Ca4LiB3N6 [Im-3m, no. 229] (temp. 600 K) was studied in r2SCAN meta-GGA, where its 3rd-order/2nd-order force ratio in percent for thermal displacements with classical statistics equals 23.

Within r2SCAN+rVV10, K3AsSe3 [P2_13, no. 198] (temp. 300 K) is found to have a 3rd-order/2nd-order force ratio in percent for thermal displacements with classical statistics of 27, a 100 × τ_4ph⁻¹/τ_total⁻¹ for heat-carrying modes of 13 and a coherence contribution to lattice thermal conductivity in percent of 42.